{"formula": "WMo3P6As2", "sg": "Cm", "xc": "PBEsol+DMFT", "electronic specific heat coefficient [mJ/(mol K²)]": 5.02}
{"formula": "Ru2CoAl3", "sg": "P4/mmm", "xc": "PBEsol+DMFT", "electronic specific heat coefficient [mJ/(mol K²)]": 11.550}